First-principles data

At the LDA level, V6RhGa (Pm-3, No. 200) shows a conventional cell volume (8 atoms) of 102.5 Å³.

At the r²SCAN level, AgAs2O6 (C2/m) shows a conventional cell volume of 198.5 Å³, a number of atoms in the cell of 18 and a volume per atom of 11.03 Å³.